First-principles data

Within DFT (r2SCAN), intermetallic PuScSn6 (No. 123) is found to have a mean Bader basin volume V_Bader of Pu of 22.6 Å³, a mean Bader basin volume V_Bader of Sc of 13.4 Å³ and a mean Bader basin volume V_Bader of Sn of 27.3 Å³.
Within DFT (r2SCAN), an aluminum–magnesium defect pair (Al_Si–Mg_Si) in alpha-quartz silicon(IV) oxide (No. 154) (remark: the host may rearrange around Al_Si–Mg_Si(+2); the host may rearrange around Al_Si–Mg_Si(+1)) is found to have a trap level E_t − E_v (+/2+) of -0.50 eV.